GaAgU [P6_3/mmc] by r2SCAN meta-GGA → unit cell volume (6 atoms) 119.1 Å³